Computed values

Q: What does DFT-r2SCAN give for BaGe2O5 (C2/c)?
A: The electron effective mass is 0.35 m_0.